Within HSE06+SOC, electrons in CsYZnSe3 in Cmcm is found to have a thermopower at 600 K for a doping level of 1e+18 cm⁻³ of -581 μV K⁻¹, a thermopower at 600 K for a doping level of 1e+19 cm⁻³ of -384 μV K⁻¹, a thermopower at 600 K for a doping level of 1e+20 cm⁻³ of -196 μV K⁻¹ and a thermopower at 600 K for a doping level of 1e+21 cm⁻³ of -62 μV K⁻¹.
Within HSE06+SOC, p-type transport in Ba3WO6 in P-1 is found to have a thermopower at 600 K for a doping level of 1e+18 cm⁻³ of 766 μV K⁻¹, a thermopower at 600 K for a doping level of 1e+19 cm⁻³ of 567 μV K⁻¹, a thermopower at 600 K for a doping level of 1e+20 cm⁻³ of 369 μV K⁻¹ and a thermopower at 600 K for a doping level of 1e+21 cm⁻³ of 169 μV K⁻¹.
N-type carriers in Ba6Hf5S16 in I4/mmm was studied in r2SCAN+SOC (remark: The undoped crystal's own electrons and holes change the coefficient by 10 μV/K or more up to 10¹⁸ per cm³ at 900 K, and the second set's often at heavier doping and lower temperature too. Those values hang on the gap, and on giving electrons and holes the same relaxation time. r2SCAN usually makes a gap too narrow. HSE06 gives these bands a gap of 1.32 eV), where its thermopower at 600 K for a doping level of 1e+18 cm⁻³ equals -471 μV K⁻¹, its thermopower at 600 K for a doping level of 1e+19 cm⁻³ equals -274 μV K⁻¹ and its thermopower at 600 K for a doping level of 1e+20 cm⁻³ equals -103 μV K⁻¹.
Within r2SCAN+SOC, p-type transport in orthorhombic antiperovskite Ca3SiO in Pnma (remark: The undoped crystal's own electrons and holes change the coefficient by 10 μV/K or more up to 10¹⁸ per cm³ at 600 K and up to 10¹⁹ at 900 K, and the second set's often at heavier doping and lower temperature too. Those values hang on the gap, and on giving electrons and holes the same relaxation time. r2SCAN usually makes a gap too narrow. HSE06 gives these bands a gap of 0.62 eV) is found to have a thermopower at 600 K for a doping level of 1e+18 cm⁻³ of 246 μV K⁻¹, a thermopower at 600 K for a doping level of 1e+19 cm⁻³ of 298 μV K⁻¹, a thermopower at 600 K for a doping level of 1e+20 cm⁻³ of 134 μV K⁻¹ and a thermopower at 600 K for a doping level of 1e+21 cm⁻³ of 47 μV K⁻¹.
Within r2SCAN+SOC, p-type transport in HfRuIrAl in F-43m (remark: The undoped crystal's own electrons and holes change the coefficient by 10 μV/K or more up to 10¹⁹ per cm³ at 300 K, up to 10¹⁹ at 600 K and up to 10²⁰ at 900 K, and the second set's often at heavier doping and lower temperature too. Those values, of which some even have their sign reversed, hang on the gap, and on giving electrons and holes the same relaxation time. HSE06 gives these bands a gap of 0.49 eV) is found to have a thermopower at 600 K for a doping level of 1e+18 cm⁻³ of -24 μV K⁻¹, a thermopower at 600 K for a doping level of 1e+19 cm⁻³ of 12 μV K⁻¹ and a thermopower at 600 K for a doping level of 1e+20 cm⁻³ of 96 μV K⁻¹.
Within HSE06+SOC, p-type transport in Ga2GeSe in I-42d is found to have a thermopower at 600 K for a doping level of 1e+18 cm⁻³ of 634 μV K⁻¹, a thermopower at 600 K for a doping level of 1e+19 cm⁻³ of 437 μV K⁻¹, a thermopower at 600 K for a doping level of 1e+20 cm⁻³ of 251 μV K⁻¹ and a thermopower at 600 K for a doping level of 1e+21 cm⁻³ of 102 μV K⁻¹.
Within HSE06+SOC, p-type transport in chalcopyrite Ga2AsP is found to have a thermopower at 600 K for a doping level of 1e+18 cm⁻³ of 575 μV K⁻¹, a thermopower at 600 K for a doping level of 1e+19 cm⁻³ of 379 μV K⁻¹, a thermopower at 600 K for a doping level of 1e+20 cm⁻³ of 201 μV K⁻¹ and a thermopower at 600 K for a doping level of 1e+21 cm⁻³ of 77 μV K⁻¹.
P-type transport in perovskite CaHfO3 was studied in HSE06+SOC, where its thermopower at 600 K for a doping level of 1e+18 cm⁻³ equals 733 μV K⁻¹, its thermopower at 600 K for a doping level of 1e+19 cm⁻³ equals 535 μV K⁻¹, its thermopower at 600 K for a doping level of 1e+20 cm⁻³ equals 341 μV K⁻¹ and its thermopower at 600 K for a doping level of 1e+21 cm⁻³ equals 170 μV K⁻¹.
Within HSE06+SOC, holes in Cu2ZnGeTe4 in I-42m is found to have a thermopower at 600 K for a doping level of 1e+18 cm⁻³ of -10 μV K⁻¹, a thermopower at 600 K for a doping level of 1e+19 cm⁻³ of 240 μV K⁻¹, a thermopower at 600 K for a doping level of 1e+20 cm⁻³ of 146 μV K⁻¹ and a thermopower at 600 K for a doping level of 1e+21 cm⁻³ of 54 μV K⁻¹.
P-type transport in Hf2ZrGeO8 in I-42m was studied in r2SCAN+SOC, where its thermopower at 600 K for a doping level of 1e+18 cm⁻³ equals 817 μV K⁻¹, its thermopower at 600 K for a doping level of 1e+19 cm⁻³ equals 618 μV K⁻¹, its thermopower at 600 K for a doping level of 1e+20 cm⁻³ equals 421 μV K⁻¹ and its thermopower at 600 K for a doping level of 1e+21 cm⁻³ equals 233 μV K⁻¹.
Within HSE06+SOC, p-type transport in SrAl4O7 in Pmn21 (remark: The holes are so heavy that they may hop rather than move in bands, which the calculation assumes) is found to have a thermopower at 600 K for a doping level of 1e+18 cm⁻³ of 800 μV K⁻¹, a thermopower at 600 K for a doping level of 1e+19 cm⁻³ of 602 μV K⁻¹, a thermopower at 600 K for a doping level of 1e+20 cm⁻³ of 404 μV K⁻¹ and a thermopower at 600 K for a doping level of 1e+21 cm⁻³ of 208 μV K⁻¹.
Holes in LaNbO4 in P2/c was studied in HSE06+SOC, where its thermopower at 600 K for a doping level of 1e+18 cm⁻³ equals 729 μV K⁻¹, its thermopower at 600 K for a doping level of 1e+19 cm⁻³ equals 532 μV K⁻¹, its thermopower at 600 K for a doping level of 1e+20 cm⁻³ equals 337 μV K⁻¹ and its thermopower at 600 K for a doping level of 1e+21 cm⁻³ equals 164 μV K⁻¹.
Holes in antiperovskite Rb3AuO in Pm-3m was studied in HSE06+SOC, where its thermopower at 600 K for a doping level of 1e+18 cm⁻³ equals 811 μV K⁻¹, its thermopower at 600 K for a doping level of 1e+19 cm⁻³ equals 618 μV K⁻¹, its thermopower at 600 K for a doping level of 1e+20 cm⁻³ equals 420 μV K⁻¹ and its thermopower at 600 K for a doping level of 1e+21 cm⁻³ equals 225 μV K⁻¹.
Within r2SCAN+SOC, n-type carriers in KNaNdTaO5 in P4/nmm is found to have a thermopower at 600 K for a doping level of 1e+18 cm⁻³ of -576 μV K⁻¹, a thermopower at 600 K for a doping level of 1e+19 cm⁻³ of -379 μV K⁻¹, a thermopower at 600 K for a doping level of 1e+20 cm⁻³ of -190 μV K⁻¹ and a thermopower at 600 K for a doping level of 1e+21 cm⁻³ of -49 μV K⁻¹.
Within HSE06, p-type transport in zircon-type TmVO4 is found to have a thermopower at 600 K for a doping level of 1e+18 cm⁻³ of 808 μV K⁻¹, a thermopower at 600 K for a doping level of 1e+19 cm⁻³ of 610 μV K⁻¹, a thermopower at 600 K for a doping level of 1e+20 cm⁻³ of 412 μV K⁻¹ and a thermopower at 600 K for a doping level of 1e+21 cm⁻³ of 225 μV K⁻¹.
Within r2SCAN+SOC, electrons in RbNdTa2O7 in P4/mmm is found to have a thermopower at 600 K for a doping level of 1e+18 cm⁻³ of -544 μV K⁻¹, a thermopower at 600 K for a doping level of 1e+19 cm⁻³ of -346 μV K⁻¹, a thermopower at 600 K for a doping level of 1e+20 cm⁻³ of -158 μV K⁻¹ and a thermopower at 600 K for a doping level of 1e+21 cm⁻³ of -41 μV K⁻¹.
P-type transport in Ca(NH2)2 in P21/c was studied in HSE06+SOC, where its thermopower at 600 K for a doping level of 1e+18 cm⁻³ equals 782 μV K⁻¹, its thermopower at 600 K for a doping level of 1e+19 cm⁻³ equals 584 μV K⁻¹, its thermopower at 600 K for a doping level of 1e+20 cm⁻³ equals 387 μV K⁻¹ and its thermopower at 600 K for a doping level of 1e+21 cm⁻³ equals 197 μV K⁻¹.
Within HSE06+SOC, p-type transport in AlTaS4 in P2/m is found to have a thermopower at 600 K for a doping level of 1e+18 cm⁻³ of 426 μV K⁻¹, a thermopower at 600 K for a doping level of 1e+19 cm⁻³ of 416 μV K⁻¹, a thermopower at 600 K for a doping level of 1e+20 cm⁻³ of 240 μV K⁻¹ and a thermopower at 600 K for a doping level of 1e+21 cm⁻³ of 110 μV K⁻¹.
Holes in CdAs2 in I4122 was studied in HSE06+SOC, where its thermopower at 600 K for a doping level of 1e+18 cm⁻³ equals 623 μV K⁻¹, its thermopower at 600 K for a doping level of 1e+19 cm⁻³ equals 426 μV K⁻¹, its thermopower at 600 K for a doping level of 1e+20 cm⁻³ equals 241 μV K⁻¹ and its thermopower at 600 K for a doping level of 1e+21 cm⁻³ equals 79 μV K⁻¹.
N-type carriers in CuNbS3 in Pnma was studied in HSE06+SOC, where its thermopower at 600 K for a doping level of 1e+18 cm⁻³ equals -716 μV K⁻¹, its thermopower at 600 K for a doping level of 1e+19 cm⁻³ equals -519 μV K⁻¹, its thermopower at 600 K for a doping level of 1e+20 cm⁻³ equals -321 μV K⁻¹ and its thermopower at 600 K for a doping level of 1e+21 cm⁻³ equals -131 μV K⁻¹.
N-type carriers in α-Ga2O3 was studied in HSE06+SOC, where its thermopower at 600 K for a doping level of 1e+18 cm⁻³ equals -410 μV K⁻¹, its thermopower at 600 K for a doping level of 1e+19 cm⁻³ equals -219 μV K⁻¹ and its thermopower at 600 K for a doping level of 1e+20 cm⁻³ equals -73 μV K⁻¹.
Holes in SrLaAuS3 in Cmcm was studied in HSE06+SOC, where its thermopower at 600 K for a doping level of 1e+18 cm⁻³ equals 680 μV K⁻¹, its thermopower at 600 K for a doping level of 1e+19 cm⁻³ equals 483 μV K⁻¹, its thermopower at 600 K for a doping level of 1e+20 cm⁻³ equals 292 μV K⁻¹ and its thermopower at 600 K for a doping level of 1e+21 cm⁻³ equals 131 μV K⁻¹.
Within r2SCAN+SOC, p-type transport in MgO is found to have a thermopower at 600 K for a doping level of 1e+18 cm⁻³ of 797 μV K⁻¹, a thermopower at 600 K for a doping level of 1e+19 cm⁻³ of 599 μV K⁻¹, a thermopower at 600 K for a doping level of 1e+20 cm⁻³ of 402 μV K⁻¹ and a thermopower at 600 K for a doping level of 1e+21 cm⁻³ of 213 μV K⁻¹.
Within HSE06+SOC, n-type carriers in Ag2CdGeO4 in I-4 is found to have a thermopower at 600 K for a doping level of 1e+18 cm⁻³ of -419 μV K⁻¹, a thermopower at 600 K for a doping level of 1e+19 cm⁻³ of -228 μV K⁻¹ and a thermopower at 600 K for a doping level of 1e+20 cm⁻³ of -78 μV K⁻¹.